DFT results

Crystal & Symmetry & Case & Functional & Cell volume per atom [Å³ per atom] \\
\hline
Zr5Ag0.5Al0.5Sb3 & P63/mcm & random alloy & r²SCAN & 21.3 \\
Sr6SeSTe4 & C2/m & - & r2SCAN+SOC & 34.7 \\
Ag2CaGe & R-3m & - & DFT-LDA & 19.9 \\
ZnGa2GeN4 & I-42m & - & r2SCAN+rVV10 & 11.3 \\
GaBNSb & P3m1 & pressurized to 1.5 GPa & r2SCAN+rVV10 & 15.1 \\
Ag3(AsF6)Cl2 & C2/m & - & r²SCAN & 17.3 \\
BeCN2 & I-42d & - & PET-MAD-S 1.6 (machine-learned potential) & 9.4 \\
CuMgSr2 & P4mm & - & r²SCAN & 31.7 \\
PdHgLa2O6 & P21/c & - & r²SCAN & 13.9 \\
Ni3Au4 & I4/mmm & - & r²SCAN & 14.5 \\
HfAg2Rb2Te4 & C2/m & (001) plane strained biaxially by +2% & GGA-PBEsol & 31.3 \\
KNaRu2O8 & C2/m & - & r²SCAN & 15.8 \\